DFT results

Formula & Symmetry & Case & Method & Electron work function [eV] \\
\hline
(111) Bi$_3$La$_4$Se surface & No. 13 & - & r²SCAN+rVV10 & 3.32 \\
(100) InPtCa surface & No. 62 & Ca-terminated, with In beneath & r2SCAN & 2.72 \\